r²SCAN predicts that Sc₃Ge₄ in No. 63 has a conventional cell volume (28 atoms) of 530.9 Å³.
PBEsol predicts that ZrCu₄ZnAl₂ in No. 123 has a unit-cell volume of 110.7 Å³ and a number of formula units Z of 1.
r²SCAN gives Ru2Si in Pnma a conventional cell volume (Z = 4) of 155.9 Å³.
SCAN+rVV10 gives AuCu in No. 166 a unit cell volume (hexagonal axes, Z = 3) of 86.31 Å³.
vdW-DF2 predicts that InAlP₂ in No. 115 has a unit cell volume of 98.74 Å³ and a number of formula units Z of 1.
PBEsol predicts that RbInMo₂O₈ in No. 164 has a cell volume V of 223.7 Å³ and a number of formula units Z of 1.
PBE+D3(BJ) predicts that AlSb has a volume of the unit cell of 232.4 Å³ and a number of atoms in the cell of 8.
MACE-MPA-0 (machine-learned potential) gives IrAl in R-3m a volume of the unit cell (hexagonal axes) of 84.71 Å³ and a number of atoms in the cell of 6.
PBE gives CaCrO2 in P2/c a cell volume of 103.4 Å³ and a number of atoms in the cell of 8.
PBE+D3(BJ) gives β′-AgCd a unit-cell volume of 36.54 Å³ and a number of atoms in the cell of 2.
MACE-MPA-0 (machine-learned potential) gives KPbBr₃ in No. 62 (remark: doubtful: it relaxed to a cell whose proportions differ from the given one's by over 8%) a unit-cell volume of 725.2 Å³ and a number of atoms in the cell of 20.
PBEsol predicts that Nb₃Pd in No. 223 has a unit cell volume (8 atoms) of 135.3 Å³ and a volume per atom of 16.91 Å³.
r²SCAN+rVV10 gives Ti₂CuN in No. 194 a unit-cell volume of 98.24 Å³ and a number of atoms in the cell of 8.
rigid-ion Morse (force field) gives Mg3ZnO4 in Cmmm a unit cell volume of 150.5 Å³ and a number of atoms in the cell of 16.
r²SCAN+rVV10 predicts that Sc₂SbTe in No. 166 has a cell volume (hexagonal axes, Z = 3) of 302.6 Å³.
MACE-MPA-0 (machine-learned potential) predicts that Pt2Sn3 in P21/m has a unit cell volume (10 atoms) of 232.5 Å³.